DFT results

- In₅PdS₈ (F4̄3m, cubic): r2SCAN+SOC orbital moments (spins along a, Pd) 0.132 μB
- CoPd (R3̄m, rhombohedral): r2SCAN+SOC orbital moments (spins along c, Co) 0.101 μB, orbital moments (spins along c, Pd) 0.023 μB, orbital moments (spins along a, Co) 0.090 μB
- MnScSe3 (R-3): r2SCAN+SOC orbital moments (spins along c, Sc) -0.002 μB, orbital moments (spins along a, Sc) -0.002 μB
- VAt2 (P-3m1): r2SCAN+SOC orbital moments (spins along [0.50 1 −0.72], V) 0.101 μB, orbital moments (spins along a, V) 0.099 μB